Within r2SCAN with HSE06 band edges, the Cr_Cu defect in tetragonal copper(I) sulfide is found to have an E_ZPL (hole capture, initial charge 0) of 0.96 eV, a lattice reorganization energy λ (h⁺ capture, initial q = 0) of 0.09 eV, a luminescence band maximum for radiative capture of a hole by the defect with charge 0 of 0.87 eV and a free-to-bound emission linewidth at 300 K (hole capture in charge state 0) of 0.16 eV.
Within r²SCAN, CdMnCr4S8 [F-43m, no. 216] is found to have a distance to the convex hull of 3 meV per atom, an atomisation energy per atom of 4.05 eV atom⁻¹ and a D_calc of 3.97 g/cm³.
Within r2SCAN + SOC, hole carriers in Ag2SiSe3 [Cmc21, no. 36] (remark: The undoped crystal's own electrons and holes change the coefficient by 10 μV/K or more up to 10¹⁸ per cm³ at 900 K, and the second set's often at heavier doping and lower temperature too. Those values hang on the gap, and on giving electrons and holes the same relaxation time. r2SCAN usually makes a gap too narrow. HSE06 gives these bands a gap of 1.47 eV) is found to have a S at carrier concentration 1e+18 cm⁻³ and T = 900 K of 579 μV K⁻¹, a S at carrier concentration 1e+19 cm⁻³ and T = 900 K of 459 μV K⁻¹, a S at carrier concentration 1e+20 cm⁻³ and T = 900 K of 268 μV K⁻¹ and a S at carrier concentration 1e+21 cm⁻³ and T = 900 K of 119 μV K⁻¹.
Within HSE, SrMg2Hg6 [Immm, no. 71] is found to have a cell volume per atom of 25.3 A^3/atom.
Within r2SCAN+rVV10, Ba2MoN2 [P-1] is found to have a formation energy from the elements of -0.80 eV atom⁻¹.
Within r2SCAN+rVV10, C14H6AgN7O3 [Cm] is found to have a NN C–H separation of 1.08 Å, a NN C–N separation of 1.15 Å, a NN O–N separation of 1.25 Å, a NN C–C separation of 1.39 Å and a NN Ag–N separation of 2.25 Å.
Within r²SCAN, Au substituting for Pt (site 7 of 7) in Pt7NiSi8 [Pm] (1 in 14) is found to have a substitution energy E_sub of 2.03 eV.
Within r2SCAN + SOC, electrons in stannite Cu2CdSnS4 [I-42m] (remark: The undoped crystal's own electrons and holes change the coefficient by 10 μV/K or more up to 10¹⁸ per cm³ at 600 K and up to 10¹⁹ at 900 K, and the second set's often at heavier doping and lower temperature too. Those values hang on the gap, and on giving electrons and holes the same relaxation time. r2SCAN usually makes a gap too narrow. HSE06 gives these bands a gap of 1.07 eV) is found to have a S at carrier concentration 1e+18 cm⁻³ and T = 900 K of -113 μV K⁻¹, a S at carrier concentration 1e+19 cm⁻³ and T = 900 K of -142 μV K⁻¹ and a S at carrier concentration 1e+20 cm⁻³ and T = 900 K of -89 μV K⁻¹.